First-principles data

Within r²SCAN, harmonic, at constant volume, Be₃Fe (No. 221) is found to have a harmonic heat capacity C_V at 298 K (r2SCAN) of 68.8 J/(mol K).

Within r²SCAN, harmonic, at constant volume, Cd₂Cu₄Zn (No. 148) (element: Zn) is found to have a harmonic heat capacity C_V at 298 K (r2SCAN) of 168.0 J/(mol K).

NaRa4B3N6 (Im-3m) was studied in r²SCAN, harmonic, at constant volume, where its harmonic heat capacity C_V at 298 K (r2SCAN) equals 267 J/(mol K).

Within r²SCAN, harmonic, at constant volume, N₄Ti₆Zn (No. 63) is found to have a harmonic heat capacity C_V at 298 K (r2SCAN) of 211 J/(mol K).